We ran r2SCAN meta-GGA on Sr3N2 in Ia-3 and found that its net spin moment is 0.00 μB per atom.
We ran r2SCAN meta-GGA on AlB4O7F in Pmmn and found that its net spin moment is 0.00 μB per atom.
When ordered Na2.5Li0.5AlF6 in R-3 is calculated with r2SCAN meta-GGA, the net spin moment is 0.00 μB per atom.
When a (100) surface slab of MnAl3 (about 9 Å thick, with Ga for the outermost Al) is calculated with r2SCAN meta-GGA, the net spin moment is 0.56 μB per atom.
We ran r2SCAN meta-GGA on Ni2Cu3 in Immm (+2% biaxial strain in the (100) plane) and found that its net spin moment is 0.18 μB per atom.
We ran r2SCAN meta-GGA on Tl2ZnNp3O12 in C2/m and found that its net spin moment is 0.06 μB per atom.
We ran r2SCAN meta-GGA on Fe7Co2 in P-3m1 and found that its net spin moment is 2.46 μB per atom.
We ran r²SCAN+U on Ca3CoAl4O10 in Pca21 and found that its net spin moment is 0.17 μB per atom.
We ran HSE06 hybrid DFT on Mn4NO in I41md (remark: not the ground state) and found that its net spin moment is 2.44 μB per atom.
We ran optPBE-vdW on Mn2Pd3Ni in C2/m (-2.4% uniaxial strain along [010], other dimensions held) and found that its net spin moment is 1.52 μB per atom.
We ran r²SCAN+rVV10 on CsLuCdTe3 in Cmcm and found that its net spin moment is 0.00 μB per atom.
We ran r2SCAN meta-GGA on Zr3Re3OsBe2 in P4322 and found that its net spin moment is 0.00 μB per atom.
We ran r²SCAN+U on Cs2UBr6 in Fm-3m and found that its net spin moment is 0.22 μB per atom.
We ran r2SCAN meta-GGA on ordered Zr0.5Ti0.5Ag2 in P4/mmm and found that its net spin moment is 0.04 μB per atom.
When Co2FeAl in P4/mmm is calculated with DFT (PBEsol), the net spin moment is 1.20 μB per atom. Experiment gives Co2FeAl (Fm-3m) a saturation moment per atom of 1.24 μB (bulk).
We ran r2SCAN meta-GGA on MgNi4P3 in P4/mmm and found that its net spin moment is 0.00 μB per atom.